{"formula": "Ba8Mn8O21", "sg": "Pm, no. 6", "xc": "r2SCAN meta-GGA", "magnetic moment per formula unit [μB]": 0.00}
{"formula": "Ag8Mg16Ga7AlTe32", "sg": "I-42m", "xc": "HSEsol", "magnetic moment per formula unit [μB]": 0.00}
{"formula": "Zn4NiS5", "sg": "I-4, no. 82", "xc": "HSE06 hybrid DFT", "magnetic moment per formula unit [μB]": 0.00}
{"formula": "Ra4BiAsO", "sg": "I4mm, no. 107", "xc": "r2SCAN meta-GGA", "magnetic moment per formula unit [μB]": 0.00}
{"formula": "CaIn2O4", "sg": "Fd-3m, no. 227", "xc": "r2SCAN meta-GGA", "magnetic moment per formula unit [μB]": 0.00}
{"formula": "Ba4TiRuO8", "sg": "Cmmm, no. 65", "xc": "r2SCAN-L", "remark": "another spin order may be lower", "magnetic moment per formula unit [μB]": 2.00}
{"formula": "pyrochlore Y2V2O7", "xc": "HSE06 hybrid DFT", "magnetic moment per formula unit [μB]": 2.00}
{"formula": "Mn2OTe", "sg": "P3m1, no. 156", "xc": "HSE06 hybrid DFT", "remark": "another spin order may be lower", "magnetic moment per formula unit [μB]": 9.34}
{"formula": "Ru3O8", "sg": "Pmma, no. 51", "xc": "r2SCAN meta-GGA", "magnetic moment per formula unit [μB]": 0.00}
{"formula": "Ir2NiO6", "sg": "P42/mnm", "xc": "BEEF-vdW", "magnetic moment per formula unit [μB]": 1.43}
{"formula": "ScFe6Ge6", "sg": "P6/mmm", "xc": "r2SCAN meta-GGA", "magnetic moment per formula unit [μB]": 0.00}
{"formula": "La4Ti3O12", "sg": "R-3, no. 148", "xc": "r2SCAN meta-GGA", "magnetic moment per formula unit [μB]": 0.00}
{"formula": "beta-TaON", "xc": "r2SCAN+D4", "magnetic moment per formula unit [μB]": 0.00}
{"formula": "CrTa2Se6", "sg": "C2/m, no. 12", "xc": "r2SCAN+rVV10", "magnetic moment per formula unit [μB]": 2.56}
{"formula": "Rb3Ag3Nb2S8", "sg": "C2, no. 5", "xc": "r2SCAN+rVV10", "magnetic moment per formula unit [μB]": 0.00}
{"formula": "FePt2Cu", "sg": "P4/mmm", "xc": "PBEsol+SOC", "remark": "other calculations of this phase find no net moment", "magnetic moment per formula unit [μB]": 3.48}
{"formula": "Nb6SnAs", "sg": "F4132", "xc": "r2SCAN+rVV10", "magnetic moment per formula unit [μB]": 0.00}
{"formula": "CoFe", "sg": "P-3m1, no. 164", "xc": "r2SCAN meta-GGA", "magnetic moment per formula unit [μB]": 4.70}
{"formula": "CsCaBi", "sg": "P63/mmc", "xc": "HSEsol", "magnetic moment per formula unit [μB]": 0.00}
{"formula": "KNaZnB2O5", "sg": "P-1, no. 2", "xc": "r2SCAN meta-GGA", "magnetic moment per formula unit [μB]": 0.00}
{"formula": "WIr8Tl", "sg": "Cmcm, no. 63", "xc": "r2SCAN meta-GGA", "magnetic moment per formula unit [μB]": 0.00}
{"formula": "ScAu2Ga", "sg": "Amm2, no. 38", "xc": "r2SCAN meta-GGA", "magnetic moment per formula unit [μB]": 0.00}
{"formula": "ZrTiCo4", "sg": "F-43m, no. 216", "xc": "r2SCAN meta-GGA", "magnetic moment per formula unit [μB]": 4.10}
{"formula": "rhombohedral BiFeO3", "xc": "SCAN", "magnetic moment per formula unit [μB]": 0.00}